Calculated properties

We ran r2SCAN meta-GGA on Y4RuAg3 (P4/mmm) and found that its hyperbolic spectral bandwidth Δ(ħω) is 0.00 eV and its average interband dielectric loss factor ε″ over the 800–2500 nm band is 26.